Formula & Space group & Case & Theory & Remark & Result & expt. \\
\hline
Sr3FeSbO7 & I4mm & - & r2SCAN+U and HSE06 & - & square of the largest thickness-shear coupling factor k 4.2 %; largest effective transverse piezoelectric coefficient of a clamped film 0.58 C/m²; largest piezoelectric energy harvesting (PEH) figure of merit 2.4 GPa & - \\
KCuO & I4/mmm & at 300 K & DFT (r2SCAN) & - & Λ_median of heat-carrying phonons 19 nm; median speed of heat-carrying phonons 1.8 km/s; median relaxation time of heat-carrying phonons 8.4 ps & - \\
TiSn₃C₄ & P3m1 & - & DFT (r2SCAN) & - & mean atomic volume 15.3 Å³/atom & - \\
Ba2Ca3Al5Sn & P-6m2 & - & DFT (r2SCAN) & - & density of states at the Fermi level 0.26 per eV per atom & - \\
NaAg₂UCl₈ & P-1 & - & r2SCAN+U & - & distance to the convex hull 53 meV atom⁻¹; density 3.70 g/cc & - \\
Al2O3 & Pbcn & Mo substituting for Al, 6.25% Mo & GW (G0W0@r2SCAN) & - & calculated widest DOS gap near the Fermi level EF 4.539 eV; calculated HOMO-LUMO gap 4.539 eV & undoped Al2O3 (sapphire, R-3c): band gap = 9.0 eV \\
sinoite (disilicon dinitride oxide) & - & Al-N pair (Al_Si–N_O) & hybrid DFT (HSE06) & shallow levels aren't counted & upper limit of the stable charge-state range 0 e; minimum stable defect charge q -2 e & - \\
CdOsBr₆ & C2/m & - & r2SCAN+rVV10 & - & me* 5.60 m_0 & - \\